BaLa2HfO6 in P21/c, monoclinic
functional: LDA
conventional cell volume: 312.1 Å³
number of atoms in the cell: 20
volume per atom: 15.60 Å³

In2GaAlSb4 in Cm, monoclinic
functional: GGA-PBE
unit cell volume: 530.6 Å³
number of formula units Z: 2
volume per atom: 33.16 Å³

B2 AuLu in Pm-3m
functional: GGA-PBE
unit cell volume (Z = 1): 44.21 Å³
volume per atom: 22.10 Å³

YFeI in P63/mmc, hexagonal
functional: r2SCAN+rVV10
conventional cell volume (Z = 4): 316.2 Å³
volume per atom: 26.35 Å³